{"formula": "MgMnAlH6", "sg": "F-43m", "xc": "r²SCAN", "net magnetic moment [μB/formula unit]": 0.00}
{"formula": "P4S3Cl2", "sg": "P21/m", "xc": "r²SCAN+D4", "total magnetic moment per formula unit [μB]": 0.00}
{"formula": "Ni3PbN", "sg": "Pm-3m", "xc": "r²SCAN", "net moment per formula unit [μB]": 0.00}
{"formula": "BaGd2CoO5", "sg": "Immm", "xc": "r²SCAN+U", "total magnetic moment [μB/formula unit]": 0.00}
{"formula": "NbV2S6", "sg": "R-3", "xc": "HSE06", "remark": "another spin order may be lower", "total spin moment [μB/formula unit]": 3.00}
{"formula": "HfTiV2O8", "sg": "P2", "xc": "HSE03", "remark": "another spin order may be lower", "magnetic moment [μB per formula unit]": 2.00}
{"formula": "L10 PdNi", "xc": "LDA", "magnetic moment per formula unit [μB]": 1.03}
{"formula": "HfVTi3S10", "sg": "P3m1", "xc": "HSE06+D3(BJ)", "remark": "another spin order may be lower", "net magnetic moment [μB/formula unit]": 1.00}
{"formula": "ferroelectric LiNbO3", "sg": "R3c", "xc": "r²SCANh", "magnetic moment per formula unit [μB]": 0.00}
{"formula": "Y2BiO2", "sg": "I4/mmm", "xc": "r²SCAN", "net moment [μB/formula unit]": 0.00}
{"formula": "Fr3Pu2Cl8", "sg": "P-1", "xc": "r²SCAN+U", "total spin moment per formula unit [μB]": 11.00}
{"formula": "Ho3Mg3CuAu2", "sg": "P-62m", "xc": "r²SCAN", "remark": "4f moments left out", "magnetic moment [μB/formula unit]": 0.00}
{"formula": "CrAlF5", "sg": "Immm", "xc": "RPBE", "total spin moment [μB per formula unit]": 4.00}
{"formula": "SrMnTeO6", "sg": "P312", "xc": "r²SCAN", "net magnetisation per formula unit [μ_B]": 0.00}
{"formula": "Sc3Ni6Zn2", "sg": "Im-3m", "xc": "r²SCAN+rVV10", "total spin moment [μB per formula unit]": 0.00}
{"formula": "MgMnIn4Se8", "sg": "R3m", "xc": "r²SCAN", "remark": "not the ground state", "net magnetisation per formula unit [μ_B]": 4.98}
{"formula": "TlAg2InO4", "sg": "P-3m1", "xc": "HSE06", "total magnetic moment [μB/formula unit]": 0.00}
{"formula": "SrMnF6", "sg": "R-3m", "xc": "r²SCAN+U", "magnetic moment [μB per formula unit]": 3.00}
{"formula": "Y4TiAl5", "sg": "P4/mmm", "xc": "PBEsol+SOC", "remark": "another spin order may be lower", "total magnetic moment [μB/formula unit]": 0.73}
{"formula": "Sr2Ca3LaCu2Zn4Si6", "sg": "C2/m", "xc": "r²SCAN", "magnetic moment [μB/formula unit]": 0.00}
{"formula": "NaMnH3", "sg": "Pm-3m", "xc": "HSE06", "remark": "not the ground state", "total spin moment [μB/formula unit]": 0.00}
{"formula": "MnIn", "sg": "P4/mmm", "xc": "HSE06", "remark": "other calculations of this phase find no net moment", "magnetic moment [μB/formula unit]": 4.32}
{"formula": "FePd3Ni2", "sg": "P2/m", "xc": "r²SCAN", "remark": "another spin order may be lower", "net magnetisation per formula unit [μ_B]": 6.10}
{"formula": "Li2PdSn", "sg": "F-43m", "xc": "r²SCAN+rVV10", "net magnetisation [μB per formula unit]": 0.00}
{"formula": "CsTaTe3", "sg": "Ima2", "xc": "r²SCAN", "magnetic moment per formula unit [μB]": 0.00}
{"formula": "VSn3S6Se2", "sg": "P2/m", "xc": "LDA", "remark": "another spin order may be lower", "net moment [μB/formula unit]": 0.72}
{"formula": "CoO(OH)2", "sg": "P212121", "xc": "r²SCAN+U+rVV10", "total spin moment per formula unit [μB]": 0.00}
{"formula": "Gd5Mo2O12", "sg": "C2/m", "xc": "PBE", "total spin moment [μB per formula unit]": 0.00}
{"formula": "HfSi2", "sg": "P6422", "xc": "r²SCAN", "total spin moment [μB/formula unit]": 0.00}
{"formula": "ReNCl4", "sg": "I4", "xc": "r²SCAN+U+rVV10", "magnetic moment [μB/formula unit]": 0.00}
{"formula": "Sr3P6O6N8", "sg": "P-3", "xc": "r²SCAN", "magnetic moment [μB/formula unit]": 0.00}
{"formula": "Zn23Be8PtTe32", "sg": "P-42m", "xc": "HSEsol", "net magnetic moment [μB per formula unit]": 0.00}